Simulation summary

Within r2SCAN+rVV10, La₂IrBr (lanthanum iridium bromide) (No. 166) is found to have a plasma frequency of 2.39 eV, a rms Fermi velocity of 4.44 ×10⁵ m/s, a resistivity times mean free path of 40.4 ×10⁻¹⁶ Ω m², a lowest plasma frequency of 1.08 eV, a highest plasma frequency of 2.83 eV and a resistivity times mean free path along best axis of 29.6 ×10⁻¹⁶ Ω m².

Within DFT-r2SCAN, BaAu₄In₂Al intermetallic (No. 166) is found to have a plasma frequency of 5.26 eV, a rms Fermi velocity of 9.16 ×10⁵ m/s, a resistivity times mean free path of 17.2 ×10⁻¹⁶ Ω m², a lowest plasma frequency of 2.30 eV, a highest plasma frequency of 6.24 eV and a resistivity times mean free path along best axis of 12.7 ×10⁻¹⁶ Ω m².

nickel titanium (No. 62) was studied in DFT-r2SCAN, where its plasma frequency equals 2.12 eV, its rms Fermi velocity equals 2.23 ×10⁵ m/s, its resistivity times mean free path equals 27.1 ×10⁻¹⁶ Ω m², its lowest plasma frequency equals 1.78 eV, its highest plasma frequency equals 2.36 eV and its resistivity times mean free path along best axis equals 23.0 ×10⁻¹⁶ Ω m².

Within DFT-r2SCAN, AuCu3-type Ge₃U (No. 221) is found to have a plasma frequency of 5.11 eV, a rms Fermi velocity of 4.95 ×10⁵ m/s and a resistivity times mean free path of 11.5 ×10⁻¹⁶ Ω m².

Ru2VGa (Fm-3m) was studied in DFT-r2SCAN, where its plasma frequency equals 2.13 eV, its rms Fermi velocity equals 4.16 ×10⁵ m/s and its resistivity times mean free path equals 46.0 ×10⁻¹⁶ Ω m².

Within DFT-r2SCAN, Sc₂Sn intermetallic (No. 194) is found to have a plasma frequency of 2.53 eV, a rms Fermi velocity of 3.50 ×10⁵ m/s, a resistivity times mean free path of 27.9 ×10⁻¹⁶ Ω m², a lowest plasma frequency of 2.30 eV, a highest plasma frequency of 2.94 eV and a resistivity times mean free path along best axis of 22.0 ×10⁻¹⁶ Ω m².

Within DFT-r2SCAN, LaLuO₂ (lanthanum lutetium oxide) (No. 166) is found to have a plasma frequency of 3.24 eV, a rms Fermi velocity of 6.15 ×10⁵ m/s, a resistivity times mean free path of 30.3 ×10⁻¹⁶ Ω m², a lowest plasma frequency of 1.53 eV, a highest plasma frequency of 3.81 eV and a resistivity times mean free path along best axis of 22.0 ×10⁻¹⁶ Ω m².

Within DFT-r2SCAN, La₂RuAgIn intermetallic (No. 11) is found to have a plasma frequency of 2.60 eV, a rms Fermi velocity of 3.42 ×10⁵ m/s, a resistivity times mean free path of 26.4 ×10⁻¹⁶ Ω m², a lowest plasma frequency of 2.34 eV, a highest plasma frequency of 2.74 eV and a resistivity times mean free path along best axis of 24.0 ×10⁻¹⁶ Ω m².

Within r2SCAN+rVV10, PuSn₂Sb (plutonium tin antimonide) (No. 123) is found to have a plasma frequency of 4.76 eV, a rms Fermi velocity of 5.94 ×10⁵ m/s, a resistivity times mean free path of 15.0 ×10⁻¹⁶ Ω m², a lowest plasma frequency of 4.73 eV, a highest plasma frequency of 4.83 eV and a resistivity times mean free path along best axis of 14.7 ×10⁻¹⁶ Ω m².

RhPtSn2 (P-3m1) was studied in DFT-r2SCAN, where its plasma frequency equals 7.11 eV, its rms Fermi velocity equals 9.97 ×10⁵ m/s, its resistivity times mean free path equals 9.86 ×10⁻¹⁶ Ω m², its lowest plasma frequency equals 5.34 eV, its highest plasma frequency equals 7.85 eV and its resistivity times mean free path along best axis equals 8.21 ×10⁻¹⁶ Ω m².

SrAg₁₂ intermetallic (No. 139) was studied in DFT-r2SCAN, where its plasma frequency equals 5.98 eV, its rms Fermi velocity equals 9.65 ×10⁵ m/s, its resistivity times mean free path equals 13.9 ×10⁻¹⁶ Ω m², its lowest plasma frequency equals 5.79 eV, its highest plasma frequency equals 6.08 eV and its resistivity times mean free path along best axis equals 13.7 ×10⁻¹⁶ Ω m².

Cu₅Ge (copper germanide) (No. 155) was studied in DFT-r2SCAN, where its plasma frequency equals 6.32 eV, its rms Fermi velocity equals 7.91 ×10⁵ m/s, its resistivity times mean free path equals 10.4 ×10⁻¹⁶ Ω m², its lowest plasma frequency equals 6.32 eV, its highest plasma frequency equals 6.33 eV and its resistivity times mean free path along best axis equals 9.88 ×10⁻¹⁶ Ω m².

Within DFT-r2SCAN, Sc3Fe4Ge2Si2 (Immm) is found to have a plasma frequency of 1.93 eV, a rms Fermi velocity of 1.86 ×10⁵ m/s, a resistivity times mean free path of 26.7 ×10⁻¹⁶ Ω m², a lowest plasma frequency of 1.71 eV, a highest plasma frequency of 2.30 eV and a resistivity times mean free path along best axis of 19.4 ×10⁻¹⁶ Ω m².

Ca₃Mg₇Al₂ intermetallic (No. 166) was studied in DFT-r2SCAN, where its plasma frequency equals 3.69 eV, its rms Fermi velocity equals 5.14 ×10⁵ m/s, its resistivity times mean free path equals 20.0 ×10⁻¹⁶ Ω m², its lowest plasma frequency equals 3.28 eV, its highest plasma frequency equals 3.87 eV and its resistivity times mean free path along best axis equals 18.7 ×10⁻¹⁶ Ω m².

Ti₆MoGa intermetallic (No. 187) was studied in DFT-r2SCAN, where its plasma frequency equals 3.06 eV, its rms Fermi velocity equals 2.54 ×10⁵ m/s, its resistivity times mean free path equals 14.5 ×10⁻¹⁶ Ω m², its lowest plasma frequency equals 2.47 eV, its highest plasma frequency equals 3.32 eV and its resistivity times mean free path along best axis equals 13.1 ×10⁻¹⁶ Ω m².

Y2Ni4Ga3Ge (P-4m2) was studied in DFT-r2SCAN, where its plasma frequency equals 4.54 eV, its rms Fermi velocity equals 5.00 ×10⁵ m/s, its resistivity times mean free path equals 12.4 ×10⁻¹⁶ Ω m², its lowest plasma frequency equals 3.67 eV, its highest plasma frequency equals 4.92 eV and its resistivity times mean free path along best axis equals 10.4 ×10⁻¹⁶ Ω m².

Ba₂Mg₆ZnAl intermetallic (No. 166) was studied in DFT-r2SCAN, where its plasma frequency equals 2.42 eV, its rms Fermi velocity equals 3.88 ×10⁵ m/s, its resistivity times mean free path equals 35.0 ×10⁻¹⁶ Ω m², its lowest plasma frequency equals 1.94 eV, its highest plasma frequency equals 2.62 eV and its resistivity times mean free path along best axis equals 29.7 ×10⁻¹⁶ Ω m².

Within DFT-r2SCAN, Cu₂PtGa intermetallic (No. 216) is found to have a plasma frequency of 8.35 eV, a rms Fermi velocity of 10.7 ×10⁵ m/s and a resistivity times mean free path of 7.55 ×10⁻¹⁶ Ω m².

Rh3Zn4 (R-3) was studied in DFT-r2SCAN, where its plasma frequency equals 4.34 eV, its rms Fermi velocity equals 4.98 ×10⁵ m/s, its resistivity times mean free path equals 15.4 ×10⁻¹⁶ Ω m², its lowest plasma frequency equals 4.17 eV, its highest plasma frequency equals 4.43 eV and its resistivity times mean free path along best axis equals 14.7 ×10⁻¹⁶ Ω m².

SrRhAl₉ intermetallic (No. 194) was studied in DFT-r2SCAN, where its plasma frequency equals 3.98 eV, its rms Fermi velocity equals 5.48 ×10⁵ m/s, its resistivity times mean free path equals 19.2 ×10⁻¹⁶ Ω m², its lowest plasma frequency equals 3.97 eV, its highest plasma frequency equals 4.00 eV and its resistivity times mean free path along best axis equals 19.0 ×10⁻¹⁶ Ω m².

Ag₆Ga₈Sn intermetallic (No. 148) was studied in DFT-r2SCAN, where its plasma frequency equals 5.52 eV, its rms Fermi velocity equals 7.77 ×10⁵ m/s, its resistivity times mean free path equals 13.7 ×10⁻¹⁶ Ω m², its lowest plasma frequency equals 4.02 eV, its highest plasma frequency equals 6.13 eV and its resistivity times mean free path along best axis equals 11.7 ×10⁻¹⁶ Ω m².

Within DFT-r2SCAN, Ca₂LaPb₃Pt₂Rh (No. 38) is found to have a plasma frequency of 2.99 eV, a rms Fermi velocity of 3.54 ×10⁵ m/s, a resistivity times mean free path of 22.3 ×10⁻¹⁶ Ω m², a lowest plasma frequency of 2.74 eV, a highest plasma frequency of 3.37 eV and a resistivity times mean free path along best axis of 17.9 ×10⁻¹⁶ Ω m².

Zr₃AgN (zirconium silver nitride) (No. 221) was studied in DFT-r2SCAN, where its plasma frequency equals 4.04 eV, its rms Fermi velocity equals 4.67 ×10⁵ m/s and its resistivity times mean free path equals 14.3 ×10⁻¹⁶ Ω m².

Within DFT-r2SCAN, BaAu₅Ga₃ intermetallic (No. 63) is found to have a plasma frequency of 3.79 eV, a rms Fermi velocity of 5.77 ×10⁵ m/s, a resistivity times mean free path of 21.0 ×10⁻¹⁶ Ω m², a lowest plasma frequency of 3.23 eV, a highest plasma frequency of 4.49 eV and a resistivity times mean free path along best axis of 15.6 ×10⁻¹⁶ Ω m².